Calculated properties

orthorhombic TaNbMo14 in Cmmm, No. 65 by DFT-r2SCAN → real part ε_1 of the complex permittivity for 633 nm light -0.05, dielectric loss factor ε″ at 633 nm wavelength 29
monoclinic La4Al13 in C2/m, No. 12 by DFT-r2SCAN → real part ε_1 of the complex permittivity for 633 nm light -7.0, dielectric loss factor ε″ at 633 nm wavelength 29
orthorhombic Sc2Ru2Ga in Immm, No. 71 by DFT-r2SCAN → real part ε_1 of the complex permittivity for 633 nm light 2.7, dielectric loss factor ε″ at 633 nm wavelength 20
orthorhombic CaPd2P in Pnma, No. 62 by DFT-r2SCAN → real part ε_1 of the complex permittivity for 633 nm light 5.8, dielectric loss factor ε″ at 633 nm wavelength 15
cubic BaSr3Pd in Pm-3m, No. 221 by DFT-r2SCAN → real part ε_1 of the complex permittivity for 633 nm light -4.2, dielectric loss factor ε″ at 633 nm wavelength 10
tetragonal NiPd3Al4 in P4/mmm, No. 123 by DFT-r2SCAN → real part ε_1 of the complex permittivity for 633 nm light -4.6, dielectric loss factor ε″ at 633 nm wavelength 3.7
tetragonal MgTiPt2Bi2 in I-42d, No. 122 by DFT-r2SCAN → real part ε_1 of the complex permittivity for 633 nm light 13, dielectric loss factor ε″ at 633 nm wavelength 20
orthorhombic TiTaN in Pnma, No. 62 by DFT-r2SCAN → real part ε_1 of the complex permittivity for 633 nm light 0.65, dielectric loss factor ε″ at 633 nm wavelength 21
tetragonal La5AuTe4 in I4/m, No. 87 by r²SCAN+rVV10 → real part ε_1 of the complex permittivity for 633 nm light 0.12, dielectric loss factor ε″ at 633 nm wavelength 3.9
orthorhombic Y3Co2Si7 in Amm2, No. 38 by DFT-r2SCAN → real part ε_1 of the complex permittivity for 633 nm light 7.7, dielectric loss factor ε″ at 633 nm wavelength 23
cubic TiCu4Sn in F-43m, No. 216 by DFT-r2SCAN → real part ε_1 of the complex permittivity for 633 nm light -15, dielectric loss factor ε″ at 633 nm wavelength 32
AgTa2O6 in P4/mmm by DFT-r2SCAN → real part ε_1 of the complex permittivity for 633 nm light 3.6, dielectric loss factor ε″ at 633 nm wavelength 1.5